Tb₂O₂Te (I4/mmm, No. 139) by r2SCAN => averaged LO-phonon energy E_LO 32 meV
niobium tungsten molybdenum selenide (NbWMoSe₆) (P3m1, No. 156) by OFR2 => average DOS within approximately ±0.2 eV of the Fermi level 0.321 states/eV per atom
CsN₂H₅ (Pnma, No. 62), free holes by HSE06 + SOC (remark: The holes are so heavy that they may hop rather than move in bands, which the calculation assumes) => S (600 K, doping 1e+18 cm⁻³) 805 μV K⁻¹, S (600 K, doping 1e+19 cm⁻³) 607 μV K⁻¹, S (600 K, doping 1e+20 cm⁻³) 408 μV K⁻¹, S (600 K, doping 1e+21 cm⁻³) 203 μV K⁻¹
Mg4Y6AlZn (P2/c), 2 + 2 superlattice by r2SCAN => heat of formation -0.23 eV atom⁻¹
Mg2AgZn16 (R3m) by r2SCAN => heat of formation -0.03 eV atom⁻¹
Sc₂GeAs (R-3m, No. 166) by r2SCAN => cell volume per atom 20.7 Å³/atom
sodium aluminum bismuth antimonide (NaAlBiSb₃) (Pnma, No. 62) by r²SCAN+rVV10 => theoretical density 5.59 g/cm3, formation energy ΔE_cp relative to the most competing phases 17 meV atom⁻¹, cohesive energy (E_coh) 2.85 eV atom⁻¹
barium gold arsenide (BaAu₄As₃) (P4/mmm, No. 123) by r2SCAN => interband part of Im ε(ω) at a photon energy of 3 eV 10, interband part of Im ε(ω) at a photon energy of 5 eV 6.0
NiTiO3 (R3c) by GW (G₀W₀@r²SCAN) => theoretical smallest direct band-gap energy E_g,dir 3.44 eV, theoretical SOC-corrected band gap 3.42 eV, QP renormalization factor Z_VBM 0.68, QP renormalization factor Z_CBM 0.69
Tl3IF2 (P21/m) by r²SCAN+rVV10 => E_hull 6 meV atom⁻¹, cohesive energy (E_coh) 3.21 eV atom⁻¹, theoretical density 7.92 g/cm3, energy of formation including the spin-orbit interaction -1.409 eV atom⁻¹
nickel rhodium phosphide (NiRhP) (P4/nmm, No. 129), chromium dissolved at low concentration by r2SCAN (remark: it replaces Rh; with a chemical potential of -1.05 eV for the replaced atom) => heat of solution with respect to the pure elemental solute -0.08 eV
KMn(HCO₂)₃ (C2/c, No. 15) by r²SCAN+U shifted to the HSE06 gap => n (λ = 589 nm, E at 33° to a) 1.51, principal refractive index at 589 nm (axis inclined 37° to c) 1.60, refractive index n_b at 589 nm 1.62